DFT results

tetragonal MnGeAl [No. 129] (in the MnCoAl lattice) was studied in r²SCAN, where its computed band gap equals 0.00 eV. monoclinic GaZnAgSe3 [No. 8] was studied in HSE06, where its computed band gap equals 1.06 eV.